Computed values

compound, space group, case, functional, remark, result
In3Ga3P4As2, Pmm2, "neutral As vacancy (next to 2 Ga and 2 In), 24-atom cell, from the pure elements", LDA, doubtful: it includes the strain energy of another functional's geometry, defect formation energy 2.56 eV
TlMoHBr6, C2, -, HSE06, -, calculated band gap 1.12 eV
Na3YbF7 (sodium ytterbium fluoride), Cm, -, r2SCAN, -, "sizes of spin moments (with spin-orbit coupling, Yb) 1.23 μB; net spin moment (with spin-orbit coupling) 1.91 μB per formula unit"
Sc3S2 (scandium sulfide), R-3m, +4.5% shear strain between [11-20] and [0001], PBEsol, -, lowest optical phonon at the zone centre (negative if imaginary) 119.7 cm⁻¹